Compound  Symmetry  Functional  Result
orthorhombic Al1 V12 Zn3  Pmmm  r2SCAN  nearest-neighbour V–V distance 2.36 Å; shortest V–Zn bond length 2.67 Å; shortest V–Al bond length 2.68 Å
monoclinic C6 Nb2 Sc3 W1  C2/m  r2SCAN  shortest W–C bond length 2.19 Å; shortest Nb–C bond length 2.22 Å; shortest Sc–C bond length 2.30 Å
monoclinic Cr2 K2 S6 U1  C2/m  r2SCAN  shortest Cr–S bond length 2.46 Å; shortest U–S bond length 2.68 Å; shortest K–S bond length 3.12 Å
monoclinic Bi1 Cd1 Cl1 Se2  C2/m  r²SCAN+rVV10  shortest Cd–Se bond length 2.69 Å; shortest Cd–Cl bond length 2.73 Å; shortest Bi–Se bond length 2.74 Å
rhombohedral As3 Cd4 Li1  R-3m  r2SCAN  shortest Cd–As bond length 2.64 Å; shortest Li–As bond length 3.02 Å
triclinic Ga4 In3 Zn2  P-1  r2SCAN  shortest Zn–Ga bond length 2.52 Å; shortest In–Ga bond length 2.86 Å
LaNiSn  C2/m  r2SCAN  shortest Ni–Sn bond length 2.57 Å; shortest La–Ni bond length 2.71 Å
hexagonal Au1 Hf1 Zn4  P6/mmm  r2SCAN  nearest-neighbour Zn–Zn distance 2.48 Å; shortest Au–Zn bond length 2.88 Å; shortest Hf–Zn bond length 2.89 Å
MgTi3V5O16  P1  r²SCAN+U  shortest V–O bond length 1.75 Å; shortest Ti–O bond length 1.83 Å; shortest Mg–O bond length 1.93 Å
tetragonal C1 La2 Mg1 Sn1  P4/mmm  r2SCAN  shortest Mg–C bond length 2.24 Å; shortest La–C bond length 2.65 Å; shortest La–Sn bond length 3.47 Å
orthorhombic Cu1 Ge2 La3  Pnma  r2SCAN  shortest Cu–Ge bond length 2.57 Å; shortest La–Cu bond length 3.06 Å; shortest La–Ge bond length 3.16 Å
orthorhombic Co1 Fr2 S2  Ibam  r²SCAN+rVV10  shortest Co–S bond length 2.33 Å; shortest Fr–S bond length 3.51 Å
orthorhombic Ga1 Mn5 Pt6  Immm  r2SCAN  shortest Pt–Ga bond length 2.66 Å; shortest Mn–Pt bond length 2.68 Å
triclinic C₁₀H₁₈CuN₄O₁₄P₄  P-1  r²SCAN+rVV10  shortest H–O bond length 0.99 Å; shortest N–H bond length 1.04 Å; shortest H–C bond length 1.07 Å; shortest N–C bond length 1.33 Å; shortest C–O bond length 1.42 Å; shortest P–O bond length 1.49 Å
orthorhombic Al2 Cu9 Y3  Immm  r2SCAN  nearest-neighbour Cu–Cu distance 2.44 Å; shortest Cu–Al bond length 2.51 Å; shortest Y–Cu bond length 2.89 Å
orthorhombic Al1 C3 Y3  Pmma  r²SCAN+rVV10  nearest-neighbour C–C distance 1.32 Å; shortest Al–C bond length 2.01 Å; shortest Y–C bond length 2.35 Å
orthorhombic Mn1 Pd11  Immm  r2SCAN  nearest-neighbour Pd–Pd distance 2.73 Å; shortest Mn–Pd bond length 2.74 Å
triclinic Cu(NO₃)₂·6H₂O  P-1  r²SCAN+U+rVV10  shortest H–O bond length 0.97 Å; shortest N–O bond length 1.24 Å; shortest Cu–O bond length 1.96 Å
monoclinic Cl6 Pd1 Sn2  P2₁/c  r²SCAN+rVV10  shortest Pd–Cl bond length 2.31 Å; shortest Sn–Cl bond length 2.62 Å
orthorhombic Ba4 Sb4 Se11  Pnnm  r²SCAN+rVV10  nearest-neighbour Se–Se distance 2.39 Å; shortest Sb–Se bond length 2.55 Å; shortest Ba–Se bond length 3.29 Å
rhombohedral Ga1 Ge1 Mn2 Ru4  R-3m  r2SCAN  shortest Ru–Ge bond length 2.56 Å; shortest Mn–Ru bond length 2.57 Å; shortest Ru–Ga bond length 2.59 Å
Ac5W2O12  P1  r²SCAN+U  shortest W–O bond length 1.90 Å; shortest Ac–O bond length 2.51 Å
cubic Al1 Au1 Cr4 S8  F-43m  r2SCAN  shortest Al–S bond length 2.29 Å; shortest Cr–S bond length 2.36 Å; shortest Au–S bond length 2.42 Å
trigonal LaAgMo₂O₈ (silver lanthanum molybdate)  P-3m1  r2SCAN  shortest Mo–O bond length 1.71 Å; shortest La–O bond length 2.40 Å; shortest Ag–O bond length 2.55 Å
tetragonal Ca₃Al₂O₆ (tricalcium aluminate)  I4/mmm  r2SCAN  shortest Al–O bond length 1.78 Å; shortest Ca–O bond length 2.27 Å
tetragonal Mg1 Pd14 Sb1  P4/mmm  r2SCAN  shortest Mg–Pd bond length 2.77 Å; nearest-neighbour Pd–Pd distance 2.77 Å; shortest Pd–Sb bond length 2.78 Å
monoclinic Cl4 Hg1 Na1 Tl1  P2₁/m  r²SCAN+rVV10  shortest Hg–Cl bond length 2.47 Å; shortest Na–Cl bond length 2.75 Å; shortest Tl–Cl bond length 3.02 Å
ScCoZn  P-62m  r2SCAN  shortest Co–Zn bond length 2.46 Å; shortest Sc–Co bond length 2.70 Å
MnRu  Pm-3m  r2SCAN  shortest Mn–Ru bond length 2.59 Å
tetragonal Ga2 Ti3 Zn1  P4/mmm  r2SCAN  shortest Ti–Ga bond length 2.79 Å; shortest Ti–Zn bond length 2.79 Å
monoclinic Ba6 Cl3 N2 Rh1  C2/m  r²SCAN+rVV10  shortest Ba–N bond length 2.78 Å; shortest Ba–Rh bond length 2.98 Å; shortest Ba–Cl bond length 3.22 Å
V3Cr2Mn  P4/mmm  r2SCAN  shortest V–Cr bond length 2.54 Å; shortest V–Mn bond length 2.55 Å